Computed values

Ni1 O3 Si1 (C2/c); PET-OMat-S (machine-learned potential); unit cell volume (40 atoms): 442.7 Å³
NaLiCaBr4 (Cm); PET-OMat-S (machine-learned potential); unit cell volume (14 atoms): 428.8 Å³
In1 Lu1 N2 (I4_1/amd); DFT-PBEsol; unit cell volume (16 atoms): 207.1 Å³
Al4 Mo1 (I4/m); optB88-vdW; unit cell volume: 154.4 Å³; number of formula units Z: 2
Bi1 O5 Ru2 (P-1); r2SCAN+rVV10; unit cell volume (32 atoms): 386.2 Å³
O4 Sc1 Ta1 (Pnc2); DFT-HSE06; unit cell volume (12 atoms): 140.0 Å³; volume per atom: 11.66 Å³
Au4 La1 (I4/mmm); DFT-r2SCAN; unit cell volume (10 atoms): 217.4 Å³
Al1 Be2 Zr2 (P4/mbm); DFT-r2SCAN; unit cell volume: 158.3 Å³; number of atoms in the cell: 10